Calculated properties

r²SCAN, against HSE06's band edges gives H in an interstitial position in SnZnCu2Se2S2 in Fmm2, orthorhombic a defect's donor level, below the conduction-band bottom of 0.02 eV, a defect's deepest level, from the nearer band edge of 0.02 eV, a defect's acceptor level, above the valence-band top of 0.81 eV and a formation energy of interstitial H⁺ at the valence-band top of 1.04 eV.
r²SCAN+rVV10, against HSE06's band edges gives substitutional Sn on the Se site in cinnabar-type HgSe in P3221, trigonal a defect's donor level, below the conduction-band bottom of 0.69 eV, a defect's acceptor level, above the valence-band top of 0.78 eV and a defect's deepest level, from the nearer band edge of 0.69 eV.
r²SCAN, against HSE06's band edges gives substitutional Mo on the Zr site in polar orthorhombic ZrO2 a defect's donor level, below the conduction-band bottom of 2.76 eV, a defect's acceptor level, above the valence-band top of 3.94 eV and a defect's deepest level, from the nearer band edge of 2.73 eV.
r²SCAN, against HSE06's band edges gives Cu on Zn's site in Ba2ZnS3 in Pnma a defect's donor level, below the conduction-band bottom of 2.46 eV, a defect's acceptor level, above the valence-band top of 1.10 eV and a defect's deepest level, from the nearer band edge of 1.10 eV.
a hydrogen-like model (on r²SCAN's band mass) predicts that H in an interstitial position in Ag5CsSe3 in P42/mnm, tetragonal (remark: a hydrogen-like estimate) has a defect's donor level, below the conduction-band bottom of 0.00 eV and a defect's deepest level, from the nearer band edge of 0.00 eV.
r²SCAN, against HSE06's band edges predicts that H in an interstitial position in Cu3LiSiTe2Se2 in Pnma, orthorhombic has a defect's donor level, below the conduction-band bottom of 1.05 eV, a defect's acceptor level, above the valence-band top of 0.31 eV, a defect's deepest level, from the nearer band edge of 0.31 eV and a formation energy of interstitial H⁺ at the valence-band top of 1.24 eV.
r²SCAN, against HSE06's band edges gives substitutional Ge on the S site in BeZnS2 in R3m, rhombohedral a defect's donor level, below the conduction-band bottom of 2.91 eV, a defect's acceptor level, above the valence-band top of 1.98 eV and a defect's deepest level, from the nearer band edge of 1.91 eV.
r²SCAN, against HSE06's band edges gives substitutional N on the O site in BaGeSi3O9 in P-6c2, hexagonal a defect's donor level, below the conduction-band bottom of 5.29 eV, a defect's deepest level, from the nearer band edge of 2.37 eV, a defect's acceptor level, above the valence-band top of 2.37 eV and a defect's classical barrier to capture of 0.91 eV.
r²SCAN, against HSE06's band edges predicts that H in an interstitial position in TcNa3N3 in P21/c, monoclinic has a defect's donor level, below the conduction-band bottom of 1.04 eV, a defect's deepest level, from the nearer band edge of 1.04 eV and a defect's acceptor level, above the valence-band top of 2.00 eV.
r²SCAN+rVV10, against HSE06's band edges gives Li in an interstitial position in AsS in Pbcn, orthorhombic a defect's donor level, below the conduction-band bottom of 0.22 eV, a defect's acceptor level, above the valence-band top of 1.17 eV and a defect's deepest level, from the nearer band edge of 0.22 eV.
r²SCAN, against HSE06's band edges predicts that substitutional Pd on the Ag site in TaAgCa2O6 in P21/m, monoclinic has a defect's donor level, below the conduction-band bottom of 0.31 eV, a defect's acceptor level, above the valence-band top of 1.63 eV and a defect's deepest level, from the nearer band edge of 0.81 eV.
r²SCAN, against HSE06's band edges predicts that H in an interstitial position in SnLa3O6 in R-3, rhombohedral has a defect's donor level, below the conduction-band bottom of 1.87 eV, a defect's deepest level, from the nearer band edge of 1.44 eV, a defect's acceptor level, above the valence-band top of 1.44 eV and a formation energy of interstitial H⁺ at the valence-band top of -0.92 eV.